First-principles data

[r2SCAN+U] tetragonal VTaZrO6 (P42nm): zz component of the Zr electric-field-gradient tensor in its principal axis system = 6.91 ×10²¹ V/m², asymmetry parameter of the electric field gradient at Zr = 0.04, absolute value of eQV_zz/h at the zirconium nucleus = 29.4 MHz, highest nuclear quadrupole resonance frequency of zirconium = 8.82 MHz, zz component of the Ta electric-field-gradient tensor in its principal axis system = 13.8 ×10²¹ V/m², asymmetry parameter of the electric field gradient at Ta = 0.84
[GW (G0W0 from HSE06)] rhombohedral In4CdSb4Se (R3m): computed band gap = 0.31 eV
[DFT-r2SCAN] monoclinic K3VO10S2 (P21): single-crystal elastic constant C46 = 0.4 GPa
[DFT-r2SCAN] hexagonal SnAuLa (P63mc): atomic volume = 26.4 Å3/atom
[DFT-r2SCAN] monoclinic Zn4Au2Ag (P21/m): g(E_F) = 0.22 per eV per atom
[r2SCAN + SOC] Ag2SnTeS2 (Cmc21) (remark: The undoped crystal's own electrons and holes change the coefficient by 10 μV/K or more up to 10¹⁸ per cm³ at 600 K and up to 10¹⁹ at 900 K, and the second set's often at heavier doping and lower temperature too. Those values, of which some even have their sign reversed, hang on the gap, and on giving electrons and holes the same relaxation time. r2SCAN usually makes a gap too narrow. HSE06 gives these bands a gap of 1.06 eV): electrical conductivity per relaxation time σ/τ of the undoped material at 300 K = 5.5e-05 ×10¹⁸ per Ω m s, electrical conductivity per relaxation time σ/τ of the undoped material at 600 K = 0.027 ×10¹⁸ per Ω m s, electrical conductivity per relaxation time σ/τ of the undoped material at 900 K = 0.26 ×10¹⁸ per Ω m s
[DFT-r2SCAN] orthorhombic AgSr2Ba (Pnma): average QTAIM charge of Ba = 0.76 e, average QTAIM charge of Sr = 0.73 e, average QTAIM charge of Ag = -2.22 e
[r2SCAN with HSE06 band edges] tetragonal zinc aluminum selenide (ZnAl2Se4) (I-4), Se_Zn, in the growth that favours it most (remark: further charges may be stable): formation energy (E_F = E_g/2) = 1.33 eV
[DFT-r2SCAN] tetragonal strontium lanthanum gallate (SrLaGaO4) (I4mm): energy above the ground-state hull = 0.0 meV per atom, E_coh per atom = 5.84 eV/atom, ρ = 6.42 g cm⁻³ [lab value: SrLaGaO4 (K2NiF4 type, I4/mmm): density 6.388 g/cm³]
[PBEsol+DMFT at 600 K with a fixed double counting] orthorhombic BeFeB (Cmcm): proportion of states on the magnetic ions at the poorer edge of the DMFT band gap, defined as 0 if the gap is absent or set by a broad band = 0.00 %
[r2SCAN with HSE06 band edges] BaSr2F6 (I4/mmm), interstitial H: transition level (+/-) above E_v = 5.40 eV, transition level (+/-) below E_c = 3.27 eV
[DFT-r2SCAN] Si–Al–O–N glass (30.1 at.% Si, 8.5 at.% Al, 38.7 at.% O and 22.7 at.% N) (remark: a learned potential made the glass): computed electronic band gap taking tail states into account = 3.864 eV